When VMnHf6N2 (Amm2) is calculated with HSE06 (remark: another spin order may be lower), the total magnetic moment is 6.35 μB per formula unit.
When GdAg4Ir3(SO4)8 (C2/m) is calculated with r²SCAN (remark: the magnetic order is undecided), the total spin moment is 7.00 μB per formula unit.
When CoFeO2 (R-3m) is calculated with PBEsol (remark: another spin order may be lower), the total magnetic moment is 6.75 μB/formula unit.
When CoMg2CdO4 (Pm) is calculated with PBEsol (remark: another spin order may be lower), the total magnetization per formula unit is 3.03 Bohr magnetons.
When Cu2SiO3 (P2221) is calculated with r²SCAN, the total spin moment is 0.00 μB/formula unit.
We ran r²SCAN on MoY3C3 (Cmcm) and found that its total magnetic moment is 0.49 μB/formula unit.
When Pt2NiTh (Pnma) is calculated with r²SCAN, the net magnetic moment is 0.00 μB/formula unit.
When Y4P3S (I4/mmm) is calculated with r²SCAN, the total magnetization per formula unit is 0.00 Bohr magnetons.
We ran mBJ on MoRaF6 (R-3m) (remark: another spin order may be lower) and found that its net magnetic moment is 2.0 μB/formula unit.
When cadmium chloride (P-3m1) is calculated with HSEsol, the total magnetic moment per formula unit is 0.00 μB.
We ran HSE06+D3 on TiGeBr6 (R-3) and found that its total magnetic moment is 0.00 μB/formula unit.
When Ni2CoFe (F-43m) is calculated with revPBE, the magnetic moment is 5.71 μB/formula unit.
We ran r²SCAN on GaBP2O8 (I-4) and found that its total spin moment is 0.00 μB/formula unit.
When CsNaMoO4 (F-43m) is calculated with r2SCAN+rVV10, the net magnetic moment is 0.00 μB per formula unit.
We ran HSE06 on chalcopyrite silver aluminum selenide (I-42d) and found that its magnetic moment per formula unit is 0.00 μB.
When Ti5Si3C (P6_3/mcm) is calculated with r²SCAN, the total spin moment is 0.00 μB/formula unit.
We ran r2SCAN+U+rVV10 on cesium tetrachloroferrate(III) (Cmcm) and found that its total magnetic moment is 0.00 μB/formula unit.
When palladium trifluoride (P321) is calculated with r²SCAN, the total spin moment is 0.33 μB/formula unit.
We ran PBE+U on AlV2O5 (Cmcm) (remark: other calculations of this phase find no net moment) and found that its total magnetic moment is 3.00 μB/formula unit.
We ran PBEsol on CoPd7Pt (Imm2) (remark: another spin order may be lower) and found that its total magnetization per formula unit is 4.64 Bohr magnetons.
When Tc2CuO8 (P-1) is calculated with r2SCAN+U+rVV10, the magnetic moment is 0.00 μB per formula unit.
We ran PBE on CrWO4 (Cmmm) and found that its magnetic moment per formula unit is 0.00 μB.
We ran r2SCAN+U on orthorhombic yttrium manganite (Pnma) and found that its net magnetic moment is 4.0 μB/formula unit.
We ran HSE06 on GaInN2 (Pna2_1) and found that its total magnetic moment per formula unit is 0.00 μB.